DFT results

r2SCAN meta-GGA run on Ba3W2O9 in C2/c, gap: HSE06, wavelength: 589, thickness: 500 finished: calculated E_P at the smallest direct gap = 0.23 eV
PBEsol+DMFT run on MgMoN2 (magnesium molybdenum nitride) in R-3m, on the lattice of MgTiN2 finished: maximum dynamically screened moment of a d shell in the paramagnetic state = 0.169 Bohr magnetons, maximum short-time (τ = 0) d-shell moment = 1.717 Bohr magnetons, ratio of the quasiparticle effective mass to the band mass = 1.173
G0W0@r2SCAN run on In2Sn2Sb3 (indium tin antimonide) in R-3m, start: r²SCAN finished: G0W0 electron lifetime at 2 eV = 11.0 fs, single-shot GW inelastic MFP of excited electrons at 2 eV = 11.8 nm, inelastic lifetime τ of 2 eV holes in the G0W0 approximation = 6.3 fs, hole λ_inel (2 eV, G₀W₀) = 5.6 nm, single-shot GW inelastic MFP of excited electrons at 5 eV = 3.1 nm
r2SCAN meta-GGA run on YAl2Ge2 in P-3m1 finished: modulus of rigidity = 40.4 GPa, Young's modulus of elasticity = 104 GPa, Poisson ratio = 0.28, density = 4.63 g/cm³, hydrostatic bulk modulus = 79.1 GPa, Ranganathan–Ostoja-Starzewski anisotropy index = 1.0
r2SCAN meta-GGA run on Pd2MnIn intermetallic in P4/mmm finished: interband ε_2 at 3 eV = 9.3, interband ε_2 at 5 eV = 7.8
r2SCAN meta-GGA run on coesite (SiO2) finished: frequency of the strongest Raman-active phonon = 518 1/cm, area percentage of the strongest Raman peak = 45, absolute Raman scattering efficiency of the strongest line = 30 ×10⁻⁹ per cm per sr, total Raman scattering efficiency = 66 ×10⁻⁹ per cm per sr, ⟨ε_∞⟩ = 2.54 [experiment: SiO2 (amorphous): electronic permittivity = 2.1]
r2SCAN meta-GGA run on GaAlO2 (gallium aluminum oxide) in R-3m finished: solar absorptance α_s (opaque) = 63 %, width of the hyperbolic frequency range = 0.00 eV, mean ε2 over 800–2500 nm (interband only, no Drude term) = 8.0
PBEsol+DMFT run on TiVPb2S8 (titanium vanadium lead sulfide) in P-3m1 finished: maximum dynamically screened moment of a d shell in the paramagnetic state = 1.284 Bohr magnetons, maximum short-time (τ = 0) d-shell moment = 2.075 Bohr magnetons, ratio of the quasiparticle effective mass to the band mass = 2.078
r2SCAN meta-GGA run on FeRu5 in Amm2 finished: logarithmic volume derivative of the magnetic moment = 1.59, hydrostatic bulk modulus = 292 GPa
r2SCAN meta-GGA run on La4CuIn12 intermetallic in Im-3m finished: density = 7.52 g/cm³, E_compound − E_competing phases = 15 meV/atom, cohesive energy of the solid = 3.39 eV atom⁻¹, N(E_F) = 0.42 per eV per atom
r2SCAN meta-GGA run on AcRhH6 (actinium rhodium hydride) in R-3m finished: avg. Bader charge (Ac) = 2.16 e, avg. Bader charge (Rh) = 0.07 e, avg. Bader charge (H) = -0.37 e
r2SCAN meta-GGA run on MgPd14Sb (magnesium palladium antimonide) in P4/mmm finished: d_NN(Mg–Pd) = 2.77 angstrom, minimum Pd–Pd interatomic distance = 2.77 angstrom, d_NN(Pd–Sb) = 2.78 angstrom
r2SCAN meta-GGA run on Mg3Ag3AuZn2 intermetallic in P-62m finished: PDOS(E_F) of silver 4d orbitals per eV per atom of Ag = 0.032, PDOS(E_F) of gold 5d orbitals per eV per atom of Au = 0.031, PDOS(E_F) of zinc 3d orbitals per eV per atom of Zn = 0.003
HSE06 hybrid DFT run on Ta2VO6 in P42/mnm finished: calculated VBM–CBM gap = 1.62 eV
r2SCAN meta-GGA run on YbCu4Al8 intermetallic in I4/mmm (remark: metallic, and in good metals electrons carry most of the heat) finished: bulk modulus divided by modulus of rigidity = 1.47, longitudinal wave speed c_L = 6.19 km/s, sound velocity v_T (shear mode) = 3.70 km/s, mean sound speed = 4.09 km/s, Debye temp. = 495 K, theoretical minimum κ_L = 1.2 W m⁻¹ K⁻¹
r2SCAN+rVV10 run on AgAlGeSe4 in I-4 finished: m_e* (DOS) = 0.62 m_0, effective density of states for electrons at T = 300 K = 1.2e+19 cm^-3, splitting between the lowest and second-lowest conduction bands = 1.20 eV, effective mass of holes = 1.5 m_0, valence-band density-of-states effective mass = 4.3 m_0, valence-band effective DOS at 300 K = 2.2e+20 cm^-3
PET-OMAD-S (machine-learned potential) run on Y3Ru2Au intermetallic in P4/mmm, +3% uniaxial strain along [100] finished: lowest optical-branch frequency at the BZ center (negative for an imaginary mode) = 56.06 1/cm
HSE06 + spin-orbit coupling run on hexagonal La2O3 in P-3m1, holes finished: maximum power factor divided by relaxation time at 300 K = 35 ×10¹⁰ W/(m K² s), maximum power factor divided by relaxation time at 600 K = 53 ×10¹⁰ W/(m K² s), maximum power factor divided by relaxation time at 900 K = 59 ×10¹⁰ W/(m K² s)
r2SCAN+rVV10 shifted to the HSE06 gap run on C35H38O5 in P1 finished: direct absorption edge (α = 1 μm⁻¹) = 5.07 eV, calculated onset–gap separation (E_onset − E_gap) = 0.05 eV, direct absorption edge (α = 10 μm⁻¹) = 5.44 eV, direct optical absorption coefficient α at λ = 589 nm = 0.00 per μm, ideal solar conversion efficiency of a 0.5 micron thick PV cell without phonon-assisted absorption = 0.0 %
r2SCAN meta-GGA run on MgCr5S8 (magnesium chromium sulfide) in I-4m2 finished: net magnetic moment μ = 1.14 μB/atom
r2SCAN meta-GGA run on diamond cubic Si in Fd-3m, pair made of a substitutional N dopant and a substitutional Sn dopant finished: relative energy of the most stable configuration found at 3.85 Å separation (q = +1, closest pair set to zero) = 0.55 eV, relative energy of the most stable configuration found at 4.52 Å separation (q = +1, closest pair set to zero) = 0.72 eV, relative energy of the most stable configuration found at 5.45 Å separation (q = +1, closest pair set to zero) = 0.67 eV
r2SCAN meta-GGA run on La2ZrAu3Al4 intermetallic in P-4m2 finished: elastic stiffness C11 = 144 GPa, elastic stiffness C12 = 73.1 GPa, elastic stiffness C13 = 73.0 GPa, elastic stiffness C33 = 133 GPa, elastic stiffness C44 = 39.4 GPa, elastic stiffness C66 = 40.4 GPa
r2SCAN meta-GGA run on MnRu intermetallic in Pm-3m finished: d_NN(Mn–Ru) = 2.59 angstrom
GGA-PBEsol run on Ti2NbCo4Ag intermetallic in P2/m finished: density = 8.505 g/cm³, nearest-neighbor distance averaged over all atoms = 2.459 angstrom, unit cell dimension a = 7.247 angstrom, b = 4.194 angstrom, c lattice constant = 7.248 angstrom, β (conventional cell) = 109.4 degrees
r2SCAN+rVV10 run on BiSiTe3 in P-31m, at 600 K finished: median mean free path (MFP) of heat-conducting phonons = 27 nm, v_median of heat-carrying phonons = 1.4 km/s, median phonon scattering time for heat-carrying modes = 15 ps
r2SCAN meta-GGA run on ScPd2Au6 in C2/m finished: cell volume per atom = 17.1 A^3/atom
r2SCAN+rVV10 run on P6/mmm ThIr5(10-10) on a P-3m1 Ge2Sb2Te5(0001) substrate (remark: this method failed a lab check: work of separation) finished: work of separation per unit area = 2.11 J m-2
HSE06 hybrid DFT run on ZrP2S6 in P42/m, (201) surface, ending in S over S, from the bulk band edges finished: surface electron affinity χ = 4.16 eV
GGA-PBEsol run on La5YO9 (lanthanum yttrium oxide) in P31m finished: lowest optical-branch frequency at the BZ center (negative for an imaginary mode) = 65.32 1/cm, average ε_∞ = 4.842, static refractive index n(0) averaged over directions = 2.200, Δn (n_e − n_o) = -0.021
r2SCAN+rVV10 run on monolayer MoTe2 on Al(110) finished: rigid work of separation = 0.575 J m-2, sheet-to-surface distance = 2.814 angstrom, contact work function = 4.007 eV
r2SCAN meta-GGA run on ThMn2GaGe (thorium manganese gallium germanide) in I4mm finished: modulus of rigidity = 61 GPa, Young's modulus of elasticity = 151 GPa
r2SCAN+rVV10 run on Sr2SeS in P4/nmm finished: d_NN(Sr–S) = 2.99 angstrom, d_NN(Sr–Se) = 3.07 angstrom